Calculated properties

Zr4O5N2 in I4cm, holes; HSE06 + spin-orbit coupling; Seebeck coefficient at 300 K (doping 1e+18 per cm³): 662 μV/K; Seebeck coefficient at 300 K (doping 1e+19 per cm³): 464 μV/K; Seebeck coefficient at 300 K (doping 1e+20 per cm³): 270 μV/K; Seebeck coefficient at 300 K (doping 1e+21 per cm³): 98 μV/K
α-Zn3V2O8, p-type carriers; HSE06 + spin-orbit coupling; Seebeck coefficient at 300 K (doping 1e+18 per cm³): 571 μV/K; Seebeck coefficient at 300 K (doping 1e+19 per cm³): 375 μV/K; Seebeck coefficient at 300 K (doping 1e+20 per cm³): 194 μV/K; Seebeck coefficient at 300 K (doping 1e+21 per cm³): 84 μV/K
NaYO2 in C2/c, holes; r2SCAN + spin-orbit coupling; Seebeck coefficient at 300 K (doping 1e+18 per cm³): 734 μV/K; Seebeck coefficient at 300 K (doping 1e+19 per cm³): 536 μV/K; Seebeck coefficient at 300 K (doping 1e+20 per cm³): 343 μV/K; Seebeck coefficient at 300 K (doping 1e+21 per cm³): 173 μV/K
rhombohedral Ta2Mo2O11 in R-3m, no. 166, p-type carriers; r2SCAN + spin-orbit coupling; Seebeck coefficient at 300 K (doping 1e+18 per cm³): 784 μV/K; Seebeck coefficient at 300 K (doping 1e+19 per cm³): 586 μV/K; Seebeck coefficient at 300 K (doping 1e+20 per cm³): 389 μV/K; Seebeck coefficient at 300 K (doping 1e+21 per cm³): 196 μV/K
tetragonal MgCd4O5 in I4/m, no. 87, conduction electrons; HSE06 + spin-orbit coupling; Seebeck coefficient at 300 K (doping 1e+18 per cm³): -288 μV/K; Seebeck coefficient at 300 K (doping 1e+19 per cm³): -117 μV/K; Seebeck coefficient at 300 K (doping 1e+20 per cm³): -30 μV/K
hexagonal CaH2, p-type carriers; HSE06 + spin-orbit coupling; Seebeck coefficient at 300 K (doping 1e+18 per cm³): 394 μV/K; Seebeck coefficient at 300 K (doping 1e+19 per cm³): 202 μV/K; Seebeck coefficient at 300 K (doping 1e+20 per cm³): 57 μV/K
monoclinic Ag2ZnSiS4 in Pc, no. 7, p-type carriers; HSE06 + spin-orbit coupling; Seebeck coefficient at 300 K (doping 1e+18 per cm³): 502 μV/K; Seebeck coefficient at 300 K (doping 1e+19 per cm³): 309 μV/K; Seebeck coefficient at 300 K (doping 1e+20 per cm³): 155 μV/K; Seebeck coefficient at 300 K (doping 1e+21 per cm³): 88 μV/K
matlockite-type BaHCl, p-type carriers; HSE06 + spin-orbit coupling; Seebeck coefficient at 300 K (doping 1e+18 per cm³): 666 μV/K; Seebeck coefficient at 300 K (doping 1e+19 per cm³): 468 μV/K; Seebeck coefficient at 300 K (doping 1e+20 per cm³): 273 μV/K; Seebeck coefficient at 300 K (doping 1e+21 per cm³): 106 μV/K